First-principles data

LaMg2Ge2 (space group I4/mmm) by DFT-r2SCAN -> CIELAB lightness 78, colour parameter a* -1, b* (CIELAB color) 4, CIELAB chroma C* 5
BaIrPd2Ga4 (space group R-3m) by DFT-r2SCAN -> CIELAB lightness 77, colour parameter a* -2, b* (CIELAB color) 17, CIELAB chroma C* 18
Ga$_{2}$ZnCu$_{4}$Ti (space group No. 123) by DFT-r2SCAN -> CIELAB lightness 81, colour parameter a* 0.00, b* (CIELAB color) 3, CIELAB chroma C* 3
ZnIr$_{4}$Sc$_{3}$ (space group No. 166) by DFT-r2SCAN -> CIELAB lightness 77, colour parameter a* 1, b* (CIELAB color) 14, CIELAB chroma C* 14
SnIn$_{3}$ (space group No. 12) by DFT-r2SCAN -> CIELAB lightness 95, colour parameter a* 0.00, b* (CIELAB color) 0.00, CIELAB chroma C* 0.00
ordered Zr$_{0.5}$Ti$_{0.5}$Co (space group No. 123) by DFT-r2SCAN -> CIELAB lightness 75, colour parameter a* 1, b* (CIELAB color) -3, CIELAB chroma C* 4
Bi$_{2}$PmLi$_{3}$ (space group No. 164) by DFT-r2SCAN -> CIELAB lightness 70, colour parameter a* 5, b* (CIELAB color) -3, CIELAB chroma C* 6
Zn$_{3}$AgRh$_{2}$ (space group No. 65) by DFT-r2SCAN -> CIELAB lightness 79, colour parameter a* -1, b* (CIELAB color) 6, CIELAB chroma C* 6
PdCa$_{2}$Si (space group No. 160) by r²SCAN+rVV10 -> CIELAB lightness 76, colour parameter a* 9, b* (CIELAB color) 15, CIELAB chroma C* 17
Rh$_{4}$MgLa$_{2}$Sb$_{3}$ (space group No. 115) by DFT-r2SCAN -> CIELAB lightness 74, colour parameter a* -3, b* (CIELAB color) 0.00, CIELAB chroma C* 3
GaMn$_{2}$S$_{4}$ (space group No. 227) by DFT-r2SCAN -> CIELAB lightness 48, colour parameter a* -7, b* (CIELAB color) -14, CIELAB chroma C* 16
Zn$_{11}$AuBa (space group No. 12) by DFT-r2SCAN -> CIELAB lightness 89, colour parameter a* 0.00, b* (CIELAB color) 0.00, CIELAB chroma C* 0.00
PdAuGa (space group P-62m) by DFT-r2SCAN -> CIELAB lightness 83, colour parameter a* -2, b* (CIELAB color) 0.00, CIELAB chroma C* 2
YbBO$_{3}$H (space group No. 14) by DFT-r2SCAN -> CIELAB lightness 39, colour parameter a* -2, b* (CIELAB color) 8, CIELAB chroma C* 8
Ga$_{2}$AgSc (space group No. 63) by DFT-r2SCAN -> CIELAB lightness 79, colour parameter a* 0.00, b* (CIELAB color) 4, CIELAB chroma C* 4
ScW2Mo8 (space group C2/m) by DFT-r2SCAN -> CIELAB lightness 82, colour parameter a* 0.00, b* (CIELAB color) 3, CIELAB chroma C* 3
ThMgIr4 (space group F-43m) by DFT-r2SCAN -> CIELAB lightness 85, colour parameter a* -6, b* (CIELAB color) 8, CIELAB chroma C* 10
Ca3Mg9Zn2 (space group Immm) by DFT-r2SCAN -> CIELAB lightness 90, colour parameter a* 1, b* (CIELAB color) 4, CIELAB chroma C* 4
Bi$_{2}$CuCa (space group No. 129) by r²SCAN+rVV10 -> CIELAB lightness 68, colour parameter a* 22, b* (CIELAB color) -1, CIELAB chroma C* 22
Fe2C (space group P-31m) by DFT-r2SCAN -> CIELAB lightness 76, colour parameter a* 3, b* (CIELAB color) 1, CIELAB chroma C* 3
Cu5Zn2Si (space group I4/mmm) by DFT-r2SCAN -> CIELAB lightness 84, colour parameter a* -4, b* (CIELAB color) 9, CIELAB chroma C* 9
Al$_{12}$NiSc$_{4}$ (space group No. 229) by DFT-r2SCAN -> CIELAB lightness 82, colour parameter a* -1, b* (CIELAB color) 3, CIELAB chroma C* 3
Y3CuAu2Cd2In (space group Amm2) by DFT-r2SCAN -> CIELAB lightness 79, colour parameter a* 2, b* (CIELAB color) 6, CIELAB chroma C* 6
ordered Zr$_{2}$Te$_{2.5}$Se$_{0.5}$ (space group No. 12) by r²SCAN+rVV10 -> CIELAB lightness 74, colour parameter a* 0.00, b* (CIELAB color) 19, CIELAB chroma C* 19
Ga$_{2}$La$_{3}$Si$_{2}$ (space group No. 12) by DFT-r2SCAN -> CIELAB lightness 76, colour parameter a* 0.00, b* (CIELAB color) 0.00, CIELAB chroma C* 0.00
Ga$_{3}$Ir$_{4}$Co (space group No. 139) by DFT-r2SCAN -> CIELAB lightness 75, colour parameter a* 1, b* (CIELAB color) -1, CIELAB chroma C* 1
ZnFe$_{2}$W (space group No. 225) by DFT-r2SCAN -> CIELAB lightness 78, colour parameter a* 2, b* (CIELAB color) 2, CIELAB chroma C* 3
Nb$_{4}$LiO$_{6}$ (space group No. 47) by DFT-r2SCAN -> CIELAB lightness 70, colour parameter a* 1, b* (CIELAB color) 4, CIELAB chroma C* 4
Hf2NbGe2 (space group P4/mbm) by DFT-r2SCAN -> CIELAB lightness 73, colour parameter a* 1, b* (CIELAB color) 2, CIELAB chroma C* 2
MoV$_{3}$Hf$_{2}$ (space group No. 166) by DFT-r2SCAN -> CIELAB lightness 84, colour parameter a* -3, b* (CIELAB color) 1, CIELAB chroma C* 3
Pd$_{4}$YSr (space group No. 216) by DFT-r2SCAN -> CIELAB lightness 78, colour parameter a* 3, b* (CIELAB color) 1, CIELAB chroma C* 4
Pt$_{6}$PdMo (space group No. 123) by DFT-r2SCAN -> CIELAB lightness 88, colour parameter a* 1, b* (CIELAB color) 2, CIELAB chroma C* 2